At the r²SCAN level, Ca₂Au₈Sn (space group C2/m) shows a unit cell volume (Z = 2) of 451.7 Å³. According to GGA-PBEsol, SrCdO₂ (space group R3̄m) has a unit cell volume (hexagonal axes, Z = 3) of 175.1 Å³. At the GGA-PBEsol level, Y₄SeTe₂ (space group R3̄m) shows a conventional cell volume (hexagonal axes) of 583.1 Å³ and a number of atoms in the cell of 21. According to r2SCAN+rVV10, NiSb₂Te₅ (space group C2/m) has a unit-cell volume of 4645 Å³ and a number of atoms in the cell of 160. According to LAK, Rb₂Zn₃SiP₄ (space group C222) has a unit cell volume of 461.8 Å³, a number of atoms in the cell of 20 and a volume per atom of 23.09 Å³. According to optB88-vdW, rock-salt sodium fluoride has a conventional cell volume (8 atoms) of 101.4 Å³. At the PET-OMAD-S (machine-learned potential) level, chalcopyrite-type zinc tin antimonide shows a cell volume of 495.1 Å³, a number of formula units Z of 4 and a volume per atom of 30.94 Å³. According to r²SCAN, Sn2Ge5Si (space group P3m1) has a cell volume of 203.1 Å³ and a number of formula units Z of 1.